r2SCAN gives FeCoSi in Imm2 a cell volume V (Z = 8) of 256.3 Å³.
r2SCAN+rVV10 predicts that ScCoFeGe2 in I-4m2 has a cell volume (Z = 2) of 145.4 Å³ and a volume per atom of 14.54 Å³.
GFN1-xTB (tight binding) predicts that In$_{2}$Ga$_{3}$P$_{4}$As in Imm2 has a unit cell volume (20 atoms) of 475.5 Å³.
MACE-MPA-0 (machine-learned potential) gives B$_{4}$N$_{2}$AsP in Pm a unit cell volume (8 atoms) of 74.91 Å³.
r2SCAN predicts that MgMoF$_{6}$ in R$\bar{3}$ has a volume of the conventional unit cell (hexagonal axes, Z = 3) of 318.2 Å³.
PBEsol predicts that CuPt-ordered In$_{0.5}$Al$_{0.5}$P in R3m has a conventional cell volume (hexagonal axes) of 273.7 Å³ and a number of atoms in the cell of 12.
r2SCAN+D3(BJ) gives PdTa$_{2}$Se$_{6}$ in C2/m a cell volume (18 atoms) of 397.4 Å³.
PBEsol predicts that vacancy-ordered double perovskite Cs2SnBr6 in Fm-3m has a unit cell volume (36 atoms) of 1262 Å³ and a volume per atom of 35.05 Å³.
r2SCAN predicts that Cs$_{2}$NiCl$_{5}$ in P4/mmm has a unit cell volume (Z = 1) of 260.2 Å³ and a volume per atom of 32.52 Å³.
vdW-DF2 gives alpha-P$_{4}$S$_{3}$ a unit-cell volume (Z = 8) of 1555 Å³ and a volume per atom of 27.77 Å³.
r2SCAN+U+rVV10 predicts that Bi$_{3}$Fe$_{2}$SbO$_{10}$ in P2$_{1}$ has a volume of the conventional unit cell of 809.6 Å³ and a number of atoms in the cell of 64.
HSEsol gives pyrochlore Y$_{2}$Ti$_{2}$O$_{7}$ a unit cell volume (88 atoms) of 997.9 Å³.
PBEsol gives β-Sn a cell volume of 107.4 Å³ and a number of atoms in the cell of 4.
PBEsol predicts that AgTaO3 in R-3 has a unit-cell volume (hexagonal axes) of 400.2 Å³, a number of atoms in the cell of 30 and a volume per atom of 13.34 Å³.
MACE-MPA-0 (machine-learned potential) gives ScInGa2Al4O12 in Pm a conventional cell volume of 218.8 Å³ and a number of formula units Z of 1.
r2SCAN+rVV10 gives Rb$_{4}$Li$_{8}$Bi$_{3}$ in P$\bar{3}$m1 a unit cell volume of 529.9 Å³ and a number of atoms in the cell of 15.